In5Sc6Zn [Cmmm] by DFT (r2SCAN) -> ΔE_f -0.51 eV atom⁻¹
AlFe7 [C2/m] by DFT (r2SCAN) -> ΔE_f -0.10 eV atom⁻¹
Mg2MnN3 [P-1] by BEEF-vdW (remark: doubtful: it includes the strain energy of another functional's geometry) -> ΔE_f -0.49 eV atom⁻¹
Ba2Se5V2 [P-1] by DFT (r2SCAN) -> ΔE_f -1.50 eV atom⁻¹
OSc2Sn2Y2 [I4/mmm] by DFT (r2SCAN) -> ΔE_f -1.55 eV atom⁻¹
B4Mo3Ti [Pmm2] by DFT (r2SCAN) -> ΔE_f -0.69 eV atom⁻¹
GaHLiSb [P3m1] by RPA@r2SCAN -> ΔE_f -0.22 eV atom⁻¹
In4AlPAs4 [Imm2] by DFT (PBEsol) -> ΔE_f -0.24 eV atom⁻¹
Tl2Mg2USe6 [C2/m] by r2SCAN+rVV10 -> ΔE_f -1.05 eV atom⁻¹
AcBiO4 [I41/amd] by DFT (r2SCAN) -> ΔE_f -1.88 eV atom⁻¹
Sn3Ge7Pb6 [R3m] by mBEEF (remark: doubtful: it includes the strain energy of another functional's geometry) -> ΔE_f 0.16 eV atom⁻¹
Co5Ge4Ni2 [P3m1] by MACE-MPA-0 (machine-learned potential) -> ΔE_f -0.15 eV atom⁻¹
1T-S2Zr [P-3m1] by r2SCAN+rVV10 -> ΔE_f -1.80 eV atom⁻¹ [expt.: formation enthalpy -577.39 kJ/mol (α, 298 K)]
YMg3Ni7Rh [R3m] by DFT (r2SCAN) -> ΔE_f -0.27 eV atom⁻¹
LuO4Sb [C2/c] by hybrid DFT (HSE06) -> ΔE_f -2.39 eV atom⁻¹
Cl2H2MgNiO2 [P3m1] by r2SCAN+U+rVV10 -> ΔE_f -1.57 eV atom⁻¹